{"compound": "ZnMg3O4", "space_group": "No. 221", "method": "r²SCAN", "principal EFG component Vzz at the Mg site [×10²¹ V/m²]": -0.079, "asymmetry parameter of the electric field gradient at Mg": 0.00, "absolute value of the nuclear quadrupole coupling constant of magnesium [MHz]": 0.382, "frequency of the uppermost Mg NQR line [MHz]": 0.114, "principal EFG component Vzz at the Zn site [×10²¹ V/m²]": 0.00}
{"compound": "Ba3AgAu3", "space_group": "Imm2", "method": "r²SCAN", "principal EFG component Vzz at the Ag site [×10²¹ V/m²]": 9.53, "asymmetry parameter of the electric field gradient at Ag": 0.35}